KNa2O(OH) (I4mm), C substitutional on O, site 2a at 0 0 0.36; r2SCAN with HSE06 band edges; unpaired electron count at charge +2 0.00; unpaired electron count at charge +1 1; unpaired electron count at charge -1 1
Sr3CaPa2P6 (C2/m); HSE; calculated VBM–CBM gap 1.47 eV
Rb2AgMnS4 (Fddd); r2SCAN+rVV10; main component V_zz of the EFG tensor at Rb 4.84 ×10²¹ V/m²; η of the EFG at Rb 0.82; absolute value of eQV_zz/h at the rubidium nucleus 15.6 MHz; maximum rubidium nuclear quadrupole resonance (NQR) frequency 8.64 MHz; main component V_zz of the EFG tensor at Ag -4.85 ×10²¹ V/m²; η of the EFG at Ag 0.03
CaV2O6·4H2O (P-1); r²SCAN; elastic shear modulus 17.6 GPa; elastic modulus 46.7 GPa; Poisson ratio 0.33; crystal density 2.47 g/cc; bulk modulus −V(∂P/∂V) 42.2 GPa; universal anisotropic index 1.3 [observed: density 2.45 g/cm³ (rossite)]
TiSb2O6F2 (P-3); r2SCAN+D3(BJ); volume 15.3 Å³/atom
BaLaF5 (P4/mmm); r²SCAN; elastic shear modulus 38.8 GPa; elastic modulus 101 GPa; Poisson ratio 0.30; crystal density 5.66 g/cc; bulk modulus −V(∂P/∂V) 83.1 GPa; universal anisotropic index 0.79
Pb3ZrO5 (P2_1/c); r2SCAN+rVV10; calculated E_g (direct) 2.24 eV
VRuRhZn (F-43m); r²SCAN; ε″ (interband, 0.5 eV) 29; ε″ (interband, 0.75 eV) 28; ε″ (interband, 1 eV) 35; ε″ (interband, 1.25 eV) 40; ε″ (interband, 1.5 eV) 48; ε″ (interband, 2 eV) 47
HfZrVN3 (P6_3mc); LAK; density of states within about 0.4 eV of the Fermi energy 0.305 states/eV per atom
LaScAu4 (P4/mmm); r²SCAN; bandgap calculated with spin–orbit coupling (SOC) 0.00 eV
Y2MgNiO6 (R-3); r2SCAN+U; main component V_zz of the EFG tensor at Y 9.84 ×10²¹ V/m²; η of the EFG at Y 0.00; main component V_zz of the EFG tensor at Mg 0.72 ×10²¹ V/m²; η of the EFG at Mg 0.00; absolute value of eQV_zz/h at the magnesium nucleus 3.45 MHz; maximum magnesium nuclear quadrupole resonance (NQR) frequency 1.04 MHz
Tm(SeO3)Cl (Pnma); r²SCAN; electron effective mass along the b axis 1.7 m_e; m_e* along a 9.1 m_e; electron effective mass along [001] 10 m_e